TiPd6Au2 [C2/m] by DFT (r2SCAN) → theoretical band gap with spin-orbit coupling 0.00 eV
Mg8GaSn2 [C2/m] by DFT (r2SCAN) → theoretical band gap with spin-orbit coupling 0.00 eV
Bi8S9 [R-3m] by hybrid DFT (HSE06) → theoretical band gap with spin-orbit coupling 0.00 eV
La6In2Sb [P-62m] by DFT (r2SCAN) → theoretical band gap with spin-orbit coupling 0.00 eV
Na3Lu(CO3)3 [Ama2] by hybrid DFT (HSE06) → theoretical band gap with spin-orbit coupling 6.92 eV
La3PtN [Pnma] by DFT (r2SCAN) → theoretical band gap with spin-orbit coupling 0.00 eV
BiSn2Te4 [Fdd2] by hybrid DFT (HSE06) → theoretical band gap with spin-orbit coupling 0.00 eV
NiIrSi2 [Pmc2_1] by DFT (r2SCAN) → theoretical band gap with spin-orbit coupling 0.00 eV